## LiNiCl4 [P-1]
r²SCAN + SOC results
MAE per unit volume: 0.27 MJ/m³
magnetic anisotropy energy (MAE): 0.20 meV per magnetic atom

## AlInO4Zn [Cmcm]
DFT-r2SCAN results
crystallographic density D_x: 5.59 g cm⁻³
energy relative to competing phases: 92 meV/atom
E_coh per atom: 4.94 eV per atom

## CsPtRb [P6_3/mmc]
DFT-HSE06 results
calculated lowest direct bandgap: 2.52 eV

## CaI12La6Os [R-3]
r²SCAN+rVV10 results
fractional change in magnetic moment per fractional change in volume: 0.12
bulk modulus under hydrostatic loading: 17.6 GPa

## FeNi3Pt [P-1]
DFT-r2SCAN results
fractional change in magnetic moment per fractional change in volume: 0.57
bulk modulus under hydrostatic loading: 214 GPa

## MgMo3S4 [P-1], missing S atom, Wyckoff position 2i (0.4, 0.21, 0.14)
r²SCAN with HSE06 band edges results
(0/−) thermodynamic transition level above the valence band edge: 1.47 eV
(0/−) thermodynamic transition level below the conduction band edge: 0.42 eV

## GdHS [P4/nmm]
DFT-r2SCAN results
maximum local spin moment: 6.769 μB

## BiInS5Sn2 [Cmc2_1]
r²SCAN+rVV10 results
remark: has imaginary modes; without LO-TO splitting
highest-frequency Γ mode without LO–TO splitting: 346 cm⁻¹

## HfO6Sr2Zr [Fm-3m]
DFT-HSE06 results
optical dielectric constant: 3.93
index of refraction (n): 1.98
double refraction: 0.000
reflectance in the transparent region below the gap: 0.108
electronic polarizability: 16.6 Å³ per formula unit

## Ar [P6_3/mmc], at 3 gigapascals
HSE06+D3 results
volume per atom: 28.7 Å3/atom

## YMgSiH [Pnma]
r²SCAN+rVV10 results
calculated band gap: 0.00 eV

## Nb3W [Fm-3m]
DFT-r2SCAN results
volume per atom: 17.4 Å3/atom

## C2Hf4O(001) surface [C2/m]
DFT-r2SCAN results
vacuum work function: 3.65 eV

## Mo2Nb3W2 [P-1]
DFT-r2SCAN results
second-order elastic constant C24: -5.4 GPa
second-order elastic constant C25: -21.9 GPa
second-order elastic constant C26: 7.0 GPa
second-order elastic constant C34: -2.1 GPa
second-order elastic constant C35: 21.1 GPa
second-order elastic constant C36: -11.7 GPa

## C2Sc2V [C2/c]
DFT-PBEsol results
DOS within ~0.2 eV of E_F: 0.557 states/eV per atom
Hill shear modulus: 103.4 GPa
Hill Young's modulus E_H: 249.6 GPa
Poisson's ratio ν_H in the Hill approximation: 0.207
longitudinal wave velocity of the polycrystalline aggregate: 8.226 km/s
polycrystalline transverse sound velocity: 4.997 km/s

## AgBCaNi3 [P6/mmm]
DFT-r2SCAN results
400–700 nm absorption cross section per volume of a sphere in water in the small-particle limit: 19 μm²/μm³
700–1350 nm absorption cross section per volume of a sphere in water in the small-particle limit: 5.8 μm²/μm³

## C20H22O6 [C2]
r²SCAN+rVV10 results
C 2p orbital occupancy per atom: 2.8
VBM-referenced center of mass of the occupied C 2p partial DOS: -4.54 eV
H 1s orbital occupancy per atom: 0.7
VBM-referenced center of mass of the occupied H 1s partial DOS: -5.15 eV
O 2p orbital occupancy per atom: 4.6
VBM-referenced center of mass of the occupied O 2p partial DOS: -3.62 eV

## AgBiS3Sn [P2_1/m], electrons
HSE06 + SOC results
max. power factor/τ (T = 300 K): 15 ×10¹⁰ W/(m K² s)
max. power factor/τ (T = 600 K): 37 ×10¹⁰ W/(m K² s)
max. power factor/τ (T = 900 K): 52 ×10¹⁰ W/(m K² s)

## Au4In4Mg3 [Immm]
DFT-r2SCAN results
unscreened Drude plasma energy: 6.35 eV
minimum unscreened ħω_p over polarizations: 6.20 eV
energy of the lowest-lying plasmon: 10.78 eV
quasi-static Q_LSPR (−ε_1/ε_2) at 633 nm: 1.6
solar-weighted absorptance of an optically thick sample: 19 %
light transmittance τ_v of a 10 nm layer: 22 %

## a-Ti–O (33.3 at.% Ti and 66.7 at.% O), Al interstitial, ⟨…⟩ over sites
DFT-r2SCAN results
remark: the same calculation in HSE06 failed its lab check; a learned potential made the glass
(3+/2+) thermodynamic transition level above the valence band edge: 2.75 eV
(2+/+) thermodynamic transition level above the valence band edge: 2.84 eV

## CdI2-type HfSe2
r²SCAN+rVV10, without spin-orbit coupling, over all directions results
CBM effective mass: 0.52 mₑ

## ordered Ag2FeSnSe3.5S0.5 [Pm]
OFR2 results
net magnetic moment μ: 0.00 μ_B/atom

## Ir2La5Sb [Fmmm]
DFT-PBEsol results
a-axis length: 11.38 angstrom
unit-cell parameter b: 11.39 angstrom
unit-cell edge length c: 13.66 angstrom

## BaO10Sc2Si3 [P2_1/m], for T = 600 K
DFT-r2SCAN results
phononic part of the thermal conductivity: 2.5 W/(m K)
κ_L (isotopically pure): 2.5 W/(m K)
lattice thermal conductivity κ_L for 100 nm grains: 2.1 W/(m K)
thermal diffusivity α (lattice only): 0.84 mm²/s
C_V: 2.93 MJ/(m³ K)
heat-capacity-weighted mean anharmonic linewidth relative to frequency (%): 3.4

## Bi2Ge3Te6 [R-3m]
HSE06 + SOC results
undoped conductivity σ along lattice vector a divided by scattering time τ at 300 K: 0.052 ×10¹⁸ per Ω m s
undoped conductivity σ along lattice vector a divided by scattering time τ at 600 K: 1.0 ×10¹⁸ per Ω m s
undoped conductivity σ along lattice vector a divided by scattering time τ at 900 K: 3.4 ×10¹⁸ per Ω m s

## S2TaTe2Zr [P3m1]
HSE06+D3(BJ) results
calculated band gap: 0.00 eV

## CuPuS5Sr2 [Cmc2_1]
DFT-r2SCAN results
distance between the nearest copper and sulfur atoms: 2.24 angstrom
distance between the nearest plutonium and sulfur atoms: 2.62 angstrom
distance between the nearest strontium and sulfur atoms: 2.97 angstrom

## C4H4O4 [Pc]
r²SCAN+rVV10 results
shear modulus: 8.8 GPa
Young's modulus: 22.8 GPa
negative ratio of transverse to axial strain: 0.30
crystallographic density D_x: 1.80 g cm⁻³
bulk modulus under hydrostatic loading: 16.0 GPa
universal anisotropy index (5G_V/G_R + K_V/K_R − 6): 15

## Cu2GeSe3 [Cc], missing Cu atom, at (0.01, 0.25, 0.5) on Wyckoff site 4a, growth optimized to form this defect
r²SCAN with HSE06 band edges results
remark: further charges may be stable
ΔH_f (E_F = E_VBM + E_g/2): 0.30 eV

## AgF4Y [P4/mmm], holes
HSE06 + SOC results
remark: The holes are so heavy that they may hop rather than move in bands, which the calculation assumes
thermoelectric power at 300 K and a carrier density of 1e+18 cm⁻³: 861 uV/K
thermoelectric power at 300 K and a carrier density of 1e+19 cm⁻³: 662 uV/K
thermoelectric power at 300 K and a carrier density of 1e+20 cm⁻³: 464 uV/K
thermoelectric power at 300 K and a carrier density of 1e+21 cm⁻³: 263 uV/K

## Ge2RuTl3Y3 [P-62m]
DFT-PBEsol results
elastic modulus C33: 126.5 GPa
elastic modulus C44: 58.32 GPa
Poisson's ratio ν_H in the Hill approximation: 0.276
longitudinal wave velocity of the polycrystalline aggregate: 3.946 km/s
polycrystalline transverse sound velocity: 2.195 km/s
Debye temperature from elastic constants: 259.2 K

## CdZn4S2Te3 [Cm], (010) surface, 8.3 Å film
optPBE-vdW results
remark: doubtful: it includes the strain energy of another functional's geometry
surface energy per unit area: 0.37 J/m^2